Sr5As4 (Cmce), at 300 K
functional: r2SCAN+rVV10
percentage ratio of third-order to harmonic forces under classical thermal sampling: 20
percent 4-phonon contribution to τ⁻¹ of heat-carrying phonons: 6
off-diagonal contribution to lattice thermal conductivity in percent: 14

Y2(CN2)3 (#12), yttrium interstitial, chemical potentials set by the host's decomposition products
functional: r2SCAN with HSE06 band edges
energy of defect formation with the Fermi level at the gap centre: 3.63 eV